DFT results

r²SCAN+rVV10 and r²SCAN run on tetragonal In2S3 (indium sulfide) (space group I41md) finished: averaged LO-phonon energy E_LO = 28 meV
r2SCAN run on ScZrTaO6 (space group P42nm) finished: averaged LO-phonon energy E_LO = 85 meV
r2SCAN run on orthorhombic Cd2 Mg1 O3 (space group Cmc21) finished: averaged LO-phonon energy E_LO = 61 meV
r2SCAN run on tetragonal Ga2 Mo1 O6 (space group P42/mnm) finished: averaged LO-phonon energy E_LO = 71 meV
r²SCAN+rVV10 and r²SCAN run on trigonal ordered W0.5Mo0.5Se0.5S1.5 (space group P3m1) finished: averaged LO-phonon energy E_LO = 39 meV
r²SCAN+rVV10 and r²SCAN run on AgGaSnSe4 (space group I-4) finished: averaged LO-phonon energy E_LO = 24 meV
r²SCAN+rVV10 and r²SCAN run on tetragonal Ga2 Se4 Te1 (space group I4/m) finished: averaged LO-phonon energy E_LO = 23 meV